hybrid DFT (HSE06) gives Bi5Ir5Ta4 [I-4, #82] a cell volume V of 616.0 Å³ and a number of formula units Z of 2.
DFT-PBEsol predicts that Cd2MgO5Zn2 [Cm, #8] has a unit cell volume of 268.1 Å³ and a number of formula units Z of 2.
DFT-PBEsol predicts that O2Si [P1, #1] has a cell volume V (Z = 4) of 206.2 Å³.
DFT-PBEsol gives CsCl-type LaZn a cell volume V (2 atoms) of 50.23 Å³ and a volume per atom of 25.12 Å³.